1. TaWMoAl(021) slab (Pmmm, orthorhombic): r2SCAN meta-GGA E_vac − E_F 4.48 eV
2. ZrNb3Al2C2(11-20) slab (P3m1, trigonal), 6.3 Å slab: HSE06 hybrid DFT E_vac − E_F 3.25 eV
3. CaMg4Ag(100) slab (Pmma, orthorhombic), outermost layer CaMgAg, subsurface Mg: r2SCAN meta-GGA E_vac − E_F 3.41 eV
4. HfWTc2(331) slab (Fm-3m, cubic): r2SCAN meta-GGA E_vac − E_F 4.09 eV
5. WTeO6, 2D form: LDA+U (remark: doubtful) E_vac − E_F 8.77 eV
6. Hf2IrN2(112) slab (I4/mmm, tetragonal): DFT (PBEsol) E_vac − E_F 3.52 eV
7. Cs5Cd2Tl11(001) slab (Amm2, orthorhombic), outermost layer Cs (out of CsTl2), subsurface 2 Cs, Tl, 2 Tl, 2 Cs and 2 Tl: r2SCAN meta-GGA E_vac − E_F 2.14 eV
8. Mg23Al30(0001) slab (R-3, rhombohedral), outermost layer 6 Mg, subsurface 3 Al: r2SCAN meta-GGA E_vac − E_F 3.50 eV
9. TaNb5(110) slab (Cmmm, orthorhombic), outermost layer Nb, subsurface Nb and Ta: r2SCAN meta-GGA E_vac − E_F 3.85 eV
10. Y2NiSn6(041) slab (Cmmm, orthorhombic), spin-restricted: r2SCAN meta-GGA E_vac − E_F 3.94 eV
11. Pt8In(100) slab (I4/mmm, tetragonal), 12.6 Å slab: DFT (PBEsol) E_vac − E_F 5.30 eV
12. CrAl(101) slab (P4/nmm, tetragonal), 10.6 Å slab: DFT (PBEsol) E_vac − E_F 3.95 eV
13. Sc2TcAl(111) slab (Fm-3m, cubic): r2SCAN+rVV10 E_vac − E_F 3.46 eV
14. Ti3Ni4Zn(10-11) slab (R-3m, rhombohedral), outermost layer Zn, subsurface Ni: r2SCAN meta-GGA E_vac − E_F 4.12 eV
15. Nb6RuPd(111) slab (Pm-3, cubic), outermost layer half a layer of Pd, subsurface 3 Nb: r2SCAN meta-GGA E_vac − E_F 3.68 eV
16. Ta4BTe8(100) slab (Pbam, orthorhombic): r2SCAN+rVV10 E_vac − E_F 5.13 eV
17. LuNiSn4(130) slab (Cmmm, orthorhombic), outermost layer Sn, subsurface Sn and NiSn: r2SCAN meta-GGA E_vac − E_F 4.37 eV
18. SrIrNiSb2(100) slab (P4/nmm, tetragonal), 9.1 Å slab: HSE06 hybrid DFT E_vac − E_F 4.07 eV
19. Y3ScAg2(110) slab (P4/mmm, tetragonal), 10.1 Å slab: r2SCAN+SOC E_vac − E_F 3.12 eV
20. TaRhPt(001) slab (Pnma, orthorhombic): r2SCAN meta-GGA E_vac − E_F 4.72 eV
21. PtCuZn3(001) slab (C2/c, monoclinic), 4.3 Å slab: DFT (PBEsol) E_vac − E_F 4.65 eV
22. PdGe2 (Pnnm), (101) surface: r2SCAN+rVV10 E_vac − E_F 4.70 eV
23. La3AgAl3Ge2(10-10) slab (P-62m, hexagonal), 6.3 Å slab: DFT (PBEsol) E_vac − E_F 2.65 eV
24. Li2Hf3N4(0001) slab (R-3m, rhombohedral): r2SCAN meta-GGA E_vac − E_F 2.80 eV